{"formula": "tetragonal Al₂SnTe", "sg": "I4̄2d, tetragonal", "case": "temperature: 300, mass of: Al, mass: 69.7", "xc": "Boltzmann equation in r2SCAN+rVV10, with Al's mass set to 69.7", "share of the lattice thermal conductivity that is tunnelling between modes at 300 K by the Boltzmann equation in r2SCAN, with one element's mass changed [%]": 1.32, "share of the heat-carrying phonons' scattering that is by four-phonon collisions at 300 K by the Boltzmann equation in r2SCAN, with one element's mass changed [%]": 12.6, "free path beyond which half of the heat is carried at 300 K by the Boltzmann equation in r2SCAN, with one element's mass changed [nm]": 215.0, "lattice thermal conductivity along a at 300 K by the Boltzmann equation in r2SCAN, with one element's mass changed [W/(m K)]": 12.93, "lattice thermal conductivity along b at 300 K by the Boltzmann equation in r2SCAN, with one element's mass changed [W/(m K)]": 12.93, "lattice thermal conductivity along c at 300 K by the Boltzmann equation in r2SCAN, with one element's mass changed [W/(m K)]": 11.37}
{"formula": "tetragonal Zn₂AuGaTe₄", "sg": "I4̄2m, tetragonal", "case": "temperature: 300, mass of: Au, mass: 107.9", "xc": "Boltzmann equation in r2SCAN, with Au's mass set to 107.9", "share of the lattice thermal conductivity that is tunnelling between modes at 300 K by the Boltzmann equation in r2SCAN, with one element's mass changed [%]": 5.06, "share of the heat-carrying phonons' scattering that is by four-phonon collisions at 300 K by the Boltzmann equation in r2SCAN, with one element's mass changed [%]": 27.4, "free path beyond which half of the heat is carried at 300 K by the Boltzmann equation in r2SCAN, with one element's mass changed [nm]": 53.4, "lattice thermal conductivity along a at 300 K by the Boltzmann equation in r2SCAN, with one element's mass changed [W/(m K)]": 2.07, "lattice thermal conductivity along b at 300 K by the Boltzmann equation in r2SCAN, with one element's mass changed [W/(m K)]": 2.07, "lattice thermal conductivity along c at 300 K by the Boltzmann equation in r2SCAN, with one element's mass changed [W/(m K)]": 1.76}
{"formula": "tungstenite (tungsten disulfide)", "sg": "P6₃/mmc, hexagonal", "case": "temperature: 300, mass of: W, mass: 96.0", "xc": "Boltzmann equation in r2SCAN+D4, with W's mass set to 96", "share of the lattice thermal conductivity that is tunnelling between modes at 300 K by the Boltzmann equation in r2SCAN, with one element's mass changed [%]": 0.03, "share of the heat-carrying phonons' scattering that is by four-phonon collisions at 300 K by the Boltzmann equation in r2SCAN, with one element's mass changed [%]": 2.6, "free path beyond which half of the heat is carried at 300 K by the Boltzmann equation in r2SCAN, with one element's mass changed [nm]": 215.2, "lattice thermal conductivity along a at 300 K by the Boltzmann equation in r2SCAN, with one element's mass changed [W/(m K)]": 136.98, "lattice thermal conductivity along b at 300 K by the Boltzmann equation in r2SCAN, with one element's mass changed [W/(m K)]": 136.98, "lattice thermal conductivity along c at 300 K by the Boltzmann equation in r2SCAN, with one element's mass changed [W/(m K)]": 3.55}
{"formula": "chalcopyrite BeSiAs2", "sg": "I-42d", "case": "temperature: 300, mass of: Be, mass: 65.4", "xc": "Boltzmann equation in r2SCAN, with Be's mass set to 65.4", "share of the lattice thermal conductivity that is tunnelling between modes at 300 K by the Boltzmann equation in r2SCAN, with one element's mass changed [%]": 0.49, "share of the heat-carrying phonons' scattering that is by four-phonon collisions at 300 K by the Boltzmann equation in r2SCAN, with one element's mass changed [%]": 6.8, "free path beyond which half of the heat is carried at 300 K by the Boltzmann equation in r2SCAN, with one element's mass changed [nm]": 223.4, "lattice thermal conductivity along a at 300 K by the Boltzmann equation in r2SCAN, with one element's mass changed [W/(m K)]": 45.13, "lattice thermal conductivity along b at 300 K by the Boltzmann equation in r2SCAN, with one element's mass changed [W/(m K)]": 45.13, "lattice thermal conductivity along c at 300 K by the Boltzmann equation in r2SCAN, with one element's mass changed [W/(m K)]": 43.05}
{"formula": "W2Si3As3SeS3", "sg": "P-6", "case": "temperature: 300, mass of: W, mass: 96.0", "xc": "Boltzmann equation in r2SCAN+D4, with W's mass set to 96", "share of the lattice thermal conductivity that is tunnelling between modes at 300 K by the Boltzmann equation in r2SCAN, with one element's mass changed [%]": 0.63, "share of the heat-carrying phonons' scattering that is by four-phonon collisions at 300 K by the Boltzmann equation in r2SCAN, with one element's mass changed [%]": 7.5, "free path beyond which half of the heat is carried at 300 K by the Boltzmann equation in r2SCAN, with one element's mass changed [nm]": 268.3, "lattice thermal conductivity along a at 300 K by the Boltzmann equation in r2SCAN, with one element's mass changed [W/(m K)]": 86.17, "lattice thermal conductivity along b at 300 K by the Boltzmann equation in r2SCAN, with one element's mass changed [W/(m K)]": 86.17, "lattice thermal conductivity along c at 300 K by the Boltzmann equation in r2SCAN, with one element's mass changed [W/(m K)]": 1.43}